First-principles data

crystal & symmetry & theory & result \\
\hline
orthorhombic BaSiO$_{3}$ & #62 & r²SCAN & cell volume 295.2 Å³; number of atoms in the cell 20 \\
rhombohedral TcCaF$_{6}$ & #148 & r²SCAN & cell volume (hexagonal axes) 384.0 Å³; number of atoms in the cell 24 \\
monoclinic Ag$_{8}$AuCu$_{3}$ & #12 & r²SCAN & cell volume (Z = 2) 382.2 Å³ \\
hexagonal V$_{3}$C$_{2}$Si & #194 & r²SCAN & cell volume 125.4 Å³; number of atoms in the cell 12 \\
CsCl-type TmCd & Pm-3m & r²SCANh & cell volume (2 atoms) 49.34 Å³ \\
orthorhombic Ni$_{3}$Y$_{2}$ & #64 & r²SCAN & cell volume 346.0 Å³; number of formula units Z 4 \\
Cu3BiO6 & Cmmm & BEEF-vdW & cell volume 236.7 Å³; number of formula units Z 2; volume per atom 11.84 Å³ \\
Sc3Ge6N11 & P4bm & r²SCAN+rVV10 & cell volume (40 atoms) 503.2 Å³ \\